Computed values

1. VNb7 (P4/mmm, tetragonal): vdW-DF-cx calculated band-gap energy 0.0 eV
2. RbFe2S3 (Cmcm, orthorhombic): r²SCAN magnetic moment per atom 0.0 Bohr magnetons per atom
3. TaNb3Ga2C2 (P3m1): r²SCAN reflectivity (450 nm) 48 %, reflectivity (550 nm) 47 %, reflectivity (633 nm) 47 %, reflectivity (650 nm) 47 %
4. HfTi5In6 (Immm, orthorhombic), neutral V_{In} (next to 1 Hf, 4 In and 7 Ti), simulation box of 36 atoms: r2SCAN+SOC density of states within about 0.4 eV of the Fermi energy 0.803 states/eV per atom
5. SnGe2SiO8 (P-4, tetragonal): r²SCAN minimum optical phonon frequency ω_min at the Γ point (imaginary modes negative) 32.02 cm⁻¹, mean electronic dielectric constant ε_∞ 2.567, zero-frequency electronic refractive index (directional average) 1.602, birefringence n_∥ − n_⊥ relative to the optic axis 0.034
6. MnPd2Al4 (R-3m, rhombohedral): LDA (remark: doubtful: it includes the strain energy of another functional's geometry) formation energy per atom -0.6 eV per atom
7. C10H11Br2CuNO5S (P-1): r2SCAN+rVV10 magnitude of the Cu quadrupole coupling constant 49.6 MHz, highest Cu NQR frequency 25.2 MHz, principal component of the electric field gradient at the sulfur site -3.45 ×10²¹ V/m², η_Q(S) 0.95, magnitude of the S quadrupole coupling constant 5.78 MHz, highest S NQR frequency 3.30 MHz
8. Ba2Cd2As3 (C2/m, monoclinic): r2SCAN+rVV10 elastic stiffness constant C11 92.2 GPa, elastic stiffness constant C12 24.0 GPa, elastic stiffness constant C13 26.4 GPa, elastic stiffness constant C22 93.5 GPa, elastic stiffness constant C23 34.8 GPa, elastic stiffness constant C33 79.7 GPa
9. rutile SnO2 (P42/mnm): Meep, on r2SCAN with the gap of HSE06 wire-grid PER at 193 nm 8.7 dB, 193 nm transmittance as a wire-grid polarizer 59 %
10. TlAgF4 (P21/c, monoclinic): r²SCAN calculated band-gap energy 0.0 eV
11. ordered GaTe0.5S0.5 (R3m, rhombohedral), -2% uniaxial deformation along [1-100]: sX-LDA calculated lowest direct bandgap 0.963 eV
12. Al2Ga2N2AsSb (Pmm2, orthorhombic): mBEEF formation energy per atom -0.4 eV per atom
13. Ni5Cu6Zn (Cmmm, orthorhombic): r²SCAN ρ × λ (worst axis) 12.2 ×10⁻¹⁶ Ω m²
14. Ti4Pd2Si3Ge (Amm2, orthorhombic): GGA-PBEsol mean atomic volume 15 Å3/atom
15. Zn2InN (P1): r²SCAN magnetic moment per atom 0.0 Bohr magnetons per atom
16. Rh3Zn3Ga (Cmmm): r²SCAN formation energy per atom -0.5 eV per atom
17. ordered Sc0.125Al0.875N (Cm, monoclinic): r²SCAN (remark: signs depend on the cell's orientation) piezoelectric charge coefficient d11 7.9 pC/N, piezoelectric charge coefficient d12 -3.3 pC/N, piezoelectric charge coefficient d13 -3.1 pC/N, piezoelectric charge coefficient d15 0.3 pC/N, piezoelectric charge coefficient d24 0.9 pC/N, piezoelectric charge coefficient d26 -2.6 pC/N
18. C6H6MnO6S (Pnma, orthorhombic): r2SCAN+rVV10 convex hull distance ΔE_hull 133 meV atom⁻¹, E_coh per atom 4.99 eV per atom, ρ 2.00 g/cm^3
19. Y3MgN (Cmmm, orthorhombic): r²SCAN principal component of the electric field gradient at the magnesium site 0.77 ×10²¹ V/m², η_Q(Mg) 0.15, magnitude of the Mg quadrupole coupling constant 3.73 MHz, highest Mg NQR frequency 1.11 MHz, principal component of the electric field gradient at the nitrogen site -0.36 ×10²¹ V/m², η_Q(N) 0.12
20. L12 NbRh3 (100)/cubic Si (100) contact: r2SCAN+rVV10 with HSE06 band edges (remark: this method failed a lab check: a barrier's change between two metals on one substrate) n-SBH 0.667 eV, p-SBH 0.449 eV
21. Sb3AsTe6 (P21/m, monoclinic), conduction electrons: HSE06 + spin-orbit coupling S (600 K, doping 1e+18 cm⁻³) -199 μV/K, S (600 K, doping 1e+19 cm⁻³) -222 μV/K, S (600 K, doping 1e+20 cm⁻³) -100 μV/K, S (600 K, doping 1e+21 cm⁻³) -36 μV/K
22. BaLa2RuO7 (P21/c, monoclinic): r²SCAN mean Bader effective charge Q_B of Ba 1.60 e, mean Bader effective charge Q_B of La 2.17 e, mean Bader effective charge Q_B of Ru 2.21 e, mean Bader effective charge Q_B of O -1.16 e
23. Sr6CuBi2 (P-62m, hexagonal): r2SCAN+rVV10 principal component of the electric field gradient at the copper site 4.00 ×10²¹ V/m², η_Q(Cu) 0.00, magnitude of the Cu quadrupole coupling constant 21.3 MHz, highest Cu NQR frequency 10.6 MHz, principal component of the electric field gradient at the bismuth site -0.69 ×10²¹ V/m², η_Q(Bi) 0.00
24. gamma′-Co3Al: r²SCAN saturation magnetisation μ_0M_s 1.16 T, DOS spin polarization at E_F -31 %